Ga2InSb3 [Cc], valence-band holes by r2SCAN with spin–orbit coupling (remark: The undoped crystal's own electrons and holes change the coefficient by 10 μV/K or more up to 10¹⁸ per cm³ at 300 K, up to 10¹⁹ at 600 K and up to 10¹⁹ at 900 K, and the second set's often at heavier doping and lower temperature too. Those values, of which some even have their sign reversed, hang on the gap, and on giving electrons and holes the same relaxation time. r2SCAN usually makes a gap too narrow. HSE06 gives these bands a gap of 0.40 eV) -> highest power factor over relaxation time (with a coefficient of at least 100 microvolt per K, 600 K) 12 ×10¹⁰ W/(m K² s), highest power factor over relaxation time (with a coefficient of at least 100 microvolt per K, 900 K) 25 ×10¹⁰ W/(m K² s)
TiP2S6 [Fdd2], valence-band holes by HSE06 with spin–orbit coupling -> highest power factor over relaxation time (300 K) 14 ×10¹⁰ W/(m K² s), highest power factor over relaxation time (600 K) 20 ×10¹⁰ W/(m K² s), highest power factor over relaxation time (900 K) 22 ×10¹⁰ W/(m K² s)
RhSiTe [P21/c], holes by r2SCAN with spin–orbit coupling (remark: The undoped crystal's own electrons and holes change the coefficient by 10 μV/K or more up to 10¹⁸ per cm³ at 600 K and up to 10¹⁹ at 900 K, and the second set's often at heavier doping and lower temperature too. Those values hang on the gap, and on giving electrons and holes the same relaxation time. r2SCAN usually makes a gap too narrow. HSE06 gives these bands a gap of 0.95 eV) -> highest power factor over relaxation time (with a coefficient of at least 100 microvolt per K, 300 K) 24 ×10¹⁰ W/(m K² s)
Nb2Mg2O7 [P-1], conduction electrons by HSE06 with spin–orbit coupling -> highest power factor over relaxation time (300 K) 7.2 ×10¹⁰ W/(m K² s), highest power factor over relaxation time (600 K) 8.7 ×10¹⁰ W/(m K² s), highest power factor over relaxation time (900 K) 8.5 ×10¹⁰ W/(m K² s)
In3AsS3 [Cm], valence-band holes by r2SCAN with spin–orbit coupling (remark: The undoped crystal's own electrons and holes change the coefficient by 10 μV/K or more up to 10¹⁹ per cm³ at 900 K, and the second set's often at heavier doping and lower temperature too. Those values hang on the gap, and on giving electrons and holes the same relaxation time. r2SCAN usually makes a gap too narrow. HSE06 gives these bands a gap of 1.25 eV) -> highest power factor over relaxation time (300 K) 14 ×10¹⁰ W/(m K² s), highest power factor over relaxation time (600 K) 23 ×10¹⁰ W/(m K² s), highest power factor over relaxation time (900 K) 27 ×10¹⁰ W/(m K² s)
SnGeTe2 [R3m], holes by r2SCAN with spin–orbit coupling (remark: The undoped crystal's own electrons and holes change the coefficient by 10 μV/K or more up to 10¹⁹ per cm³ at 300 K, up to 10²⁰ at 600 K and up to 10²⁰ at 900 K, and the second set's often at heavier doping and lower temperature too. Those values, of which some even have their sign reversed, hang on the overlap, and on giving electrons and holes the same relaxation time. r2SCAN can close a real gap. HSE06 gives these bands a gap of 0.05 eV) -> highest power factor over relaxation time (300 K) 4.0 ×10¹⁰ W/(m K² s), highest power factor over relaxation time (600 K) 12 ×10¹⁰ W/(m K² s), highest power factor over relaxation time (900 K) 18 ×10¹⁰ W/(m K² s)
cation-ordered rock-salt NbLi3O4, conduction electrons by HSE06 with spin–orbit coupling -> highest power factor over relaxation time (300 K) 10 ×10¹⁰ W/(m K² s), highest power factor over relaxation time (600 K) 21 ×10¹⁰ W/(m K² s), highest power factor over relaxation time (900 K) 23 ×10¹⁰ W/(m K² s)
MoTe4Br [P-1], conduction electrons by HSE06 with spin–orbit coupling -> highest power factor over relaxation time (300 K) 15 ×10¹⁰ W/(m K² s), highest power factor over relaxation time (600 K) 34 ×10¹⁰ W/(m K² s), highest power factor over relaxation time (900 K) 43 ×10¹⁰ W/(m K² s)
SrCaS6 [C2], holes by HSE06 with spin–orbit coupling -> highest power factor over relaxation time (300 K) 3.6 ×10¹⁰ W/(m K² s), highest power factor over relaxation time (600 K) 9.8 ×10¹⁰ W/(m K² s), highest power factor over relaxation time (900 K) 17 ×10¹⁰ W/(m K² s)
PdRuZr2Sb2 [I-42d], valence-band holes by HSE06 with spin–orbit coupling -> highest power factor over relaxation time (with a coefficient of at least 100 microvolt per K, 300 K) 12 ×10¹⁰ W/(m K² s)
LaAsO3 [P2_1/m], conduction electrons by r2SCAN with spin–orbit coupling -> highest power factor over relaxation time (300 K) 8.5 ×10¹⁰ W/(m K² s), highest power factor over relaxation time (600 K) 21 ×10¹⁰ W/(m K² s), highest power factor over relaxation time (900 K) 31 ×10¹⁰ W/(m K² s)
TbLiGe [P-62m], conduction electrons by r2SCAN with spin–orbit coupling (remark: The undoped crystal's own electrons and holes change the coefficient by 10 μV/K or more up to 10¹⁹ per cm³ at 300 K, up to 10²⁰ at 600 K and up to 10²⁰ at 900 K, and the second set's often at heavier doping and lower temperature too. Those values hang on the overlap, and on giving electrons and holes the same relaxation time. r2SCAN can close a real gap. In the DFT code and without spin-orbit coupling, HSE06 gives these bands no gap) -> highest power factor over relaxation time (300 K) 5.0 ×10¹⁰ W/(m K² s), highest power factor over relaxation time (600 K) 11 ×10¹⁰ W/(m K² s), highest power factor over relaxation time (900 K) 13 ×10¹⁰ W/(m K² s)
Cd(C4H3N2Cl)2(SCN)2 [P-1], conduction electrons by HSE06 with spin–orbit coupling -> highest power factor over relaxation time (300 K) 6.0 ×10¹⁰ W/(m K² s), highest power factor over relaxation time (600 K) 11 ×10¹⁰ W/(m K² s), highest power factor over relaxation time (900 K) 13 ×10¹⁰ W/(m K² s)
weberite-type La3TaO7 [Cmcm], holes by HSE06 with spin–orbit coupling -> highest power factor over relaxation time (300 K) 9.4 ×10¹⁰ W/(m K² s), highest power factor over relaxation time (600 K) 16 ×10¹⁰ W/(m K² s), highest power factor over relaxation time (900 K) 18 ×10¹⁰ W/(m K² s)
eitelite Na2MgC2O6, valence-band holes by HSE06 with spin–orbit coupling (remark: The holes are so heavy that they may hop rather than move in bands, which the calculation assumes) -> highest power factor over relaxation time (300 K) 5.5 ×10¹⁰ W/(m K² s), highest power factor over relaxation time (600 K) 4.1 ×10¹⁰ W/(m K² s), highest power factor over relaxation time (900 K) 3.2 ×10¹⁰ W/(m K² s)
TlF [Pbcm], conduction electrons by HSE06 with spin–orbit coupling -> highest power factor over relaxation time (300 K) 11 ×10¹⁰ W/(m K² s), highest power factor over relaxation time (600 K) 30 ×10¹⁰ W/(m K² s), highest power factor over relaxation time (900 K) 53 ×10¹⁰ W/(m K² s)